DFT results

We ran r²SCAN+rVV10 with HSE06 band edges on a Se substitutional on Br in Br3CdCs (space group P63/mmc, hexagonal) and found that its (+/3+) transition level above the valence band is 0.37 eV, its (+/3+) transition level below the conduction band is 3.75 eV, its (0/+) donor level above the valence band is 1.31 eV, its (0/+) donor level below the conduction band is 2.81 eV, its (−/0) acceptor level above the valence band is 1.70 eV and its (−/0) acceptor level below the conduction band is 2.42 eV.
We ran LDA (VWN) on SSn3 (space group R-3c, rhombohedral) and found that its computed band gap is 0.0 eV.
We ran DFT-r2SCAN on O3PTl (space group P21/c, monoclinic) and found that its electron effective mass along a direction 11° from [10−1] is 0.36 m_0, its me* along b is 0.75 m_0 and its electron effective mass along a direction 30° from [101] is 0.93 m_0.
When K2BaPuO4 (space group P2/m) is calculated with r²SCAN shifted to the HSE06 gap, the photon energy at which the direct absorption coefficient reaches 1 μm⁻¹ is 3.38 eV, the computed E_onset − Eg is 0.28 eV, the photon energy at which the direct absorption coefficient reaches 10 μm⁻¹ is 5.00 eV, the direct optical absorption coefficient α at λ = 589 nm is 0.00 per μm and the ideal PCE at 0.5 μm absorber thickness (direct transitions only) is 1.5 %.
When AlFeRh2 (space group P4/mmm, tetragonal) is calculated with DFT-r2SCAN, the modulus of the aluminum nuclear quadrupole coupling e²Qq/h is 1.51 MHz and the highest Al NQR frequency is 0.453 MHz.
When Ba4Co3NbO12 (space group P1, triclinic) is calculated with r²SCAN+U, the pressure derivative of the band gap is -23.3 meV/GPa, the computed change in band gap per unit volumetric strain is 3.07 eV, the computed volume deformation potential of the minimum direct band gap is 2.74 eV, the d(log moment)/d(log volume) is 2.64 and the hydrostatic bulk modulus is 132 GPa.
We ran r²SCAN+U on InO2W (space group C2/m, monoclinic) and found that its net spin moment is 0.0 μB per atom.
We ran r²SCAN+rVV10 on CrMn2Te6Ti (space group R3, rhombohedral) and found that its total DOS at the Fermi energy calculated with SOC is 0.35 per eV per atom.